RPBE predicts that the (0001) Ce₂Mg₂Zn₁₅ surface (R-3m, rhombohedral) has an adsorption energy of N by RPBE of -0.87 eV.